DFT results

Sc₂CuGa₃ (space group No. 156); PET-OMAD-S (machine-learned potential); volume of the conventional unit cell (6 atoms): 100.3 Å³; volume per atom: 16.72 Å³
NiIr₃ (space group No. 12); DFT (r2SCAN); unit cell volume: 107.7 Å³; number of atoms in the cell: 8
YCo₂Ir₃ (space group No. 65); DFT-PBEsol; unit cell volume: 182.2 Å³; number of formula units Z: 2
HgVO₃ (space group No. 12); DFT (r2SCAN); unit cell volume (20 atoms): 309.8 Å³
Al₁₅Si₈SbSe₈ (space group No. 5); r²SCANh; unit cell volume (64 atoms): 1508 Å³
NiPtF₆ (space group No. 148); SevenNet-0 (machine-learned potential); volume of the unit cell (hexagonal axes): 309.3 Å³; number of atoms in the cell: 24
CdZnSSe (space group No. 25); Stillinger-Weber (force field); unit cell volume: 94.99 Å³; number of formula units Z: 1
YNbAsO (space group No. 129); SevenNet-0 (machine-learned potential); cell volume V: 144.1 Å³; number of formula units Z: 2
La₅ScO₉ (space group No. 8); DFT (r2SCAN); unit cell volume (30 atoms): 478.7 Å³
TiTaMo4 (space group Cmmm); PET-OMAD-S (machine-learned potential); cell volume: 188.0 Å³; number of formula units Z: 2; volume per atom: 15.66 Å³
Bi₂CrSbS₆ (space group No. 11); r²SCAN+rVV10; unit cell volume (40 atoms): 939.6 Å³; volume per atom: 23.49 Å³
IrSi₂ (space group No. 189); SG4; unit cell volume: 121.9 Å³; number of formula units Z: 3; volume per atom: 13.54 Å³
Li2ZnSiS4 (space group Pc); r²SCAN+rVV10; volume of the conventional unit cell (Z = 2): 306.7 Å³
K2PbSn2Se4 (space group C2/m); mBEEF; conventional cell volume: 571.7 Å³; number of formula units Z: 2
HfGeO₄ (space group No. 65); MACE-MPA-0 (machine-learned potential); cell volume (12 atoms): 134.3 Å³; volume per atom: 11.20 Å³
Ir₃CuAl₄ (space group No. 123); DFT-PBEsol; cell volume V: 105.9 Å³; number of formula units Z: 1
Li2MnF6 (space group P42/mnm); PET-OMat-S+D3(BJ) (machine-learned potential); unit cell volume (18 atoms): 187.2 Å³
HfTi3Si2Ge2 (space group Pm); DFT (r2SCAN); cell volume (8 atoms): 127.7 Å³
Ti₃SnC (space group No. 221); DFT (LDA); unit cell volume: 72.02 Å³; number of atoms in the cell: 5
EuAg₅Cd (space group No. 119); DFT (r2SCAN); volume of the conventional unit cell (Z = 2): 286.9 Å³
CrMnO₄ (space group No. 65); SevenNet-l3i5 (machine-learned potential); unit cell volume (12 atoms): 118.8 Å³; volume per atom: 9.900 Å³
Ru4Sn3Si (space group R3); DFT (r2SCAN); unit cell volume (hexagonal axes): 390.5 Å³; number of atoms in the cell: 24
SiC (space group R3m); DFT-PBE; unit cell volume (hexagonal axes, 24 atoms): 262.2 Å³
LiCo3Al2O8 (space group R3m); PBE+U; unit cell volume (hexagonal axes, 42 atoms): 384.7 Å³